First-principles data

Compound & Space group & Theory & Result \\
\hline
Ag$_2$SiTe$_3$ & Cm, monoclinic & r2SCAN+rVV10 & cell volume V (Z = 2) 359.2 Å³; volume per atom 29.94 Å³ \\
ZrHfGe$_2$ & R$\bar{3}$m, rhombohedral & PET-MAD-S 1.6 (machine-learned potential) & cell volume V (hexagonal axes, 12 atoms) 240.2 Å³ \\
CoTiSi & P$\bar{6}$2m, hexagonal & r2SCAN & cell volume V 114.5 Å³; number of atoms in the cell 9 \\
Al$_4$NiRh$_3$ & P4/mmm, tetragonal & MACE-MPA-0 (machine-learned potential) & cell volume V (Z = 1) 105.4 Å³ \\
Rb2AgSbTe4 & Fddd & r2SCAN+rVV10 & cell volume V 2377 Å³; number of atoms in the cell 64 \\
Zn2SeTe & P3m1 & PBE & cell volume V 106.0 Å³; number of formula units Z 1 \\
Au$_2$RhZr & P4/mmm, tetragonal & SCAN & cell volume V 67.22 Å³; number of formula units Z 1 \\
Ca$_{11}$CdO$_{12}$F$_{12}$ & P1, triclinic & r2SCAN & cell volume V 468.7 Å³; number of formula units Z 1; volume per atom 13.02 Å³ \\
monoclinic Cr$_3$Te$_4$ & - & PBE & cell volume V 346.5 Å³; number of atoms in the cell 14 \\
Zr6AlO & R-3 & MACE-MPA-0 (machine-learned potential) & cell volume V (hexagonal axes) 470.5 Å³; number of atoms in the cell 24 \\
ScInCu$_2$Se$_3$S & P1, triclinic & LDA & cell volume V 179.0 Å³; number of formula units Z 1 \\
zirconium monochloride & F$\bar{4}$3m, cubic & PBE+D3(BJ) & cell volume V 187.2 Å³; number of formula units Z 4 \\
LaLu2TiO6 & P3m1 & MACE-MPA-0 (machine-learned potential) & cell volume V 129.6 Å³; number of atoms in the cell 10; volume per atom 12.96 Å³ \\
SnCdAg$_2$Te$_4$ & I$\bar{4}$2m, tetragonal & HSE06 & cell volume V 545.4 Å³; number of atoms in the cell 16 \\
HfWSi$_2$O$_8$ & Imm2, orthorhombic & PBEsol & cell volume V (24 atoms) 236.2 Å³; volume per atom 9.842 Å³ \\
Li2CdFeF7 & Ima2 & PBE+U & cell volume V (Z = 4) 612.0 Å³ \\